Compound; Symmetry; System; Functional; Remark; Magnetization M [μ_B/atom]
SrNiSn; No. 62; -; r2SCAN meta-GGA; -; 0.00
KCu4AsTe; No. 160; -; HSE06+D3; -; 0.00
Mn3As7; No. 229; -; r2SCAN meta-GGA; -; 0.00
TmNb2B6; No. 191; -; r2SCAN meta-GGA; 4f moments left out; 0.00
V5Te8; No. 12; -; r2SCAN+rVV10; -; 0.71
pyrite-type manganese ditelluride; -; -; vdW-DF3-opt2; in its own antiferromagnetic order; 0.00
D03 Fe3Ga; -; -; r2SCAN meta-GGA; -; 1.92
YV3O6; No. 12; -; r2SCANh; -; 0.00
VCo3Al2; P4/mmm; -; DFT (PBEsol); -; 0.35
CuCdCl4; No. 15; -; r2SCAN+U+rVV10; -; 0.00
YCu3O6; No. 88; -; HSEsol; -; 0.00
ScRhNi2; P4/mmm; on the lattice of ScRhPt2; PBEsol+SOC; -; 0.24